We ran PBEsol on HSE06 bands on electrons in the conduction band of CuAu-ordered Ga2AsP in No. 115 and found that its density of states mass of all valleys at 300 K is 0.36 m_e, its effective density of states at 300 K is 0.54 ×10¹⁹ per cm³, its modelled Seebeck coefficient at 1e18 per cm3 at 300 K is -320 μV/K, its modelled highest power factor at 300 K is 13 μW/(cm K²), its electronic permittivity is 10.4 and its static permittivity is 12.5.